Within LDA, AsGa₂In₂N₃ (No. 6) is found to have a volume of 15.5 Å³ per atom.
Cd₂SSe (No. 141) (ε_biax = +0.75% in the (001) plane) was studied in r2SCAN, where its energy relative to the unstrained cell equals 1.002 meV/atom and its mean in-plane stress, positive in tension equals 0.968 GPa.